With r2SCAN, we obtain for Sr₂Rh₂As₂N (space group C2/m, No. 12) a shortest Rh–N bond length of 1.97 Å, a shortest Rh–As bond length of 2.44 Å and a shortest Sr–N bond length of 2.69 Å.